DFT results

compound, space group, theory, result
barium indium nitride Ba₆InN, "C2/m, #12", r2SCAN+rVV10, "electrons per atom (filled shells, N 2p) 4.7; band centre from the Fermi level (filled shells, N 2p) -2.38 eV"
Ni₅PtZn₂ intermetallic, "Cmmm, #65", r2SCAN, "electrons per atom (filled shells, Ni 3d) 8.9; band centre from the Fermi level (filled shells, Ni 3d) -1.80 eV; electrons per atom (filled shells, Pt 5d) 9.2; band centre from the Fermi level (filled shells, Pt 5d) -3.74 eV; electrons per atom (filled shells, Zn 3d) 10; band centre from the Fermi level (filled shells, Zn 3d) -7.27 eV"
KSr3IrO6, R-3c, r2SCAN, "electrons per atom (filled shells, K 3p) 5.9; band centre from the valence band top (filled shells, K 3p) -13.22 eV; electrons per atom (filled shells, Ir 5d) 6.4; band centre from the valence band top (filled shells, Ir 5d) -4.61 eV; electrons per atom (filled shells, O 2p) 5.1; band centre from the valence band top (filled shells, O 2p) -3.22 eV"
scandium nickel ruthenium silicide ScNiRuSi₂, "I4̄m2, #119", r2SCAN, "electrons per atom (filled shells, Si 3p) 3.0; band centre from the Fermi level (filled shells, Si 3p) -4.03 eV"